Simulation summary

[DFT-r2SCAN] Ti6Si2B (P-62m): formation energy from the elements = -0.7 eV atom⁻¹
[r2SCAN+rVV10] Tl4BiF7 (C2/m): formation energy from the elements = -2.1 eV atom⁻¹
[DFT-r2SCAN] Zn2GeTe4 (I-42m): formation energy from the elements = -0.3 eV atom⁻¹
[r2SCAN+U+rVV10] FeH2C8O8F12 (P-1): formation energy from the elements = -1.5 eV atom⁻¹